{"formula": "CoTlO2", "sg": "#11", "xc": "r2SCAN with spin-orbit coupling", "band gap calculated with r2SCAN including spin-orbit coupling [eV]": 0.42, "topologically nontrivial band gap (r2SCAN) [eV]": 0.00}
{"formula": "BiInBa", "sg": "#156", "xc": "r2SCAN with spin-orbit coupling", "band gap calculated with r2SCAN including spin-orbit coupling [eV]": 0.28}
{"formula": "Pb2RbSbTe", "sg": "#160", "xc": "r2SCAN with spin-orbit coupling", "band gap calculated with r2SCAN including spin-orbit coupling [eV]": 0.06, "topologically nontrivial band gap (r2SCAN) [eV]": 0.00}
{"formula": "PbBa", "sg": "#63", "xc": "r2SCAN with spin-orbit coupling", "band gap calculated with r2SCAN including spin-orbit coupling [eV]": 0.00, "topologically nontrivial band gap (r2SCAN) [eV]": 0.00}
{"formula": "CdRb4Sb2", "sg": "#166", "xc": "r2SCAN with spin-orbit coupling", "band gap calculated with r2SCAN including spin-orbit coupling [eV]": 1.03, "topologically nontrivial band gap (r2SCAN) [eV]": 0.00}
{"formula": "tetradymite (Bi2Te2S)", "sg": "#166", "xc": "r2SCAN with spin-orbit coupling", "band gap calculated with r2SCAN including spin-orbit coupling [eV]": 0.18, "topologically nontrivial band gap (r2SCAN) [eV]": 0.18}